DFT results

crystal & space group & functional & remark & result \\
\hline
Sc3O4F & Cc & DFT (r2SCAN) & - & magnetic moment per formula unit 0.00 μB \\
Cu2Ni3 & R-3m & TM & other calculations of this phase find no net moment & total magnetic moment 1.65 μB/formula unit \\
BiCo2Sc6 & Immm & DFT (r2SCAN) & - & magnetic moment 0.00 μB/formula unit \\
Ca4GdO(BO3)3 & Cm & vdW-DF3-opt2 & - & net magnetic moment 7.00 μB/formula unit \\
rubidium germanium chloride & R3c & DFT (r2SCAN) & - & magnetic moment 0.00 μB/formula unit \\
AlLiSbI7 & P21 & r2SCAN+rVV10 & - & magnetic moment 0.00 μB/formula unit \\
Mg31CuO32 & P4/mmm & r2SCAN+U & - & magnetic moment 1.00 μB per formula unit \\
TaThN3 & R-3c & DFT (r2SCAN) & - & total magnetic moment 0.00 μB per formula unit \\
CsY5Ni4Bi4Te2 & P3m1 & r2SCAN+rVV10 & - & magnetic moment 0.00 μB/formula unit \\
PuAl3 & R-3m & HISS & not the ground state & magnetic moment per formula unit 5.11 μB \\
MoAsO4 & Cc & r2SCAN+U & the magnetic order is undecided & magnetic moment per formula unit 1.00 μB \\
CaB2H8 & C2 & DFT (r2SCAN) & - & magnetic moment 0.00 μB/formula unit \\
LuRbSe2 & R-3m & r2SCAN+rVV10 & - & magnetic moment 0.00 μB/formula unit \\
PtCoCaO6 & P312 & DFT (r2SCAN) & another spin order may be lower & magnetic moment 3.00 μB/formula unit \\
CrHf4N5 & R-3m & DFT-PBEsol & - & M_tot 1.89 μB per formula unit \\
Fe2CuS6 & Pmn21 & DFT-PBE & - & magnetic moment 0.00 μB/formula unit \\